DFT (r2SCAN) gives monoclinic MgHfAu₄ (space group C2/m) an unscreened plasma energy of the conduction electrons of 4.61 eV, a lowest principal unscreened plasma frequency of 3.60 eV, a first (lowest) plasmon energy of 10.75 eV, a solar absorptance of an opaque sample of 47 %, a T_lum (film thickness 10 nm) of 26 % and a width of the photon-energy range with hyperbolic dispersion of 0.00 eV.

DFT (r2SCAN) predicts that tetragonal HfNbMn₂ (space group P4/mmm) has an unscreened plasma energy of the conduction electrons of 2.84 eV, a lowest principal unscreened plasma frequency of 2.03 eV, a first (lowest) plasmon energy of 16.34 eV, a solar absorptance of an opaque sample of 40 %, a T_lum (film thickness 10 nm) of 11 % and a width of the photon-energy range with hyperbolic dispersion of 0.00 eV.

DFT (r2SCAN) predicts that tetragonal Sc₃MgHf₂ (space group P4/mmm) has an unscreened plasma energy of the conduction electrons of 2.97 eV, a lowest principal unscreened plasma frequency of 1.66 eV, a first (lowest) plasmon energy of 14.28 eV, a −ε′/ε″ (633 nm) of 0.15, a solar absorptance of an opaque sample of 40 % and a T_lum (film thickness 10 nm) of 28 %.

DFT (r2SCAN) predicts that HfNbRu2 (space group Fm-3m) has an unscreened plasma energy of the conduction electrons of 4.87 eV, a first (lowest) plasmon energy of 14.95 eV, a solar absorptance of an opaque sample of 43 %, a T_lum (film thickness 10 nm) of 17 % and an average interband dielectric loss factor ε″ over the 800–2500 nm band of 30.

DFT (r2SCAN) predicts that Al3C (space group R-3m) has an unscreened plasma energy of the conduction electrons of 6.94 eV, a lowest principal unscreened plasma frequency of 5.42 eV, a first (lowest) plasmon energy of 6.91 eV, a −ε′/ε″ (633 nm) of 0.31 and a solar absorptance of an opaque sample of 34 %.

DFT (r2SCAN) predicts that hexagonal CrMn₆Ge₆ (space group P6/mmm) has an unscreened plasma energy of the conduction electrons of 3.13 eV, a lowest principal unscreened plasma frequency of 2.68 eV, a first (lowest) plasmon energy of 18.55 eV, a solar absorptance of an opaque sample of 46 %, a T_lum (film thickness 10 nm) of 21 % and a width of the photon-energy range with hyperbolic dispersion of 0.00 eV.

DFT (r2SCAN) gives hexagonal BaMo₃Se₃ (space group P6₃/m) an unscreened plasma energy of the conduction electrons of 2.60 eV, a lowest principal unscreened plasma frequency of 0.66 eV, a first (lowest) plasmon energy of 1.18 eV, an extent of the optically clear region above the plasmon energy of 0.00 eV, a solar absorptance of an opaque sample of 64 % and a T_lum (film thickness 10 nm) of 41 %.

DFT (r2SCAN) predicts that LaNiRuB2 (space group I-4m2) has an unscreened plasma energy of the conduction electrons of 3.67 eV, a lowest principal unscreened plasma frequency of 3.32 eV, a first (lowest) plasmon energy of 13.30 eV, a solar absorptance of an opaque sample of 48 %, a T_lum (film thickness 10 nm) of 23 % and a width of the photon-energy range with hyperbolic dispersion of 0.00 eV.